First-principles data

graftonite Fe₃(PO₄)₂ (#14) by r2SCAN+U → elastic tensor component C11 116 GPa, elastic tensor component C12 82.2 GPa, elastic tensor component C13 41.1 GPa, elastic tensor component C22 134 GPa, elastic tensor component C23 81.4 GPa, elastic tensor component C33 167 GPa
K2Al(SO4)F3 (Pbcn) by r²SCAN → elastic tensor component C44 17.1 GPa, elastic tensor component C55 18.6 GPa, elastic tensor component C66 18.8 GPa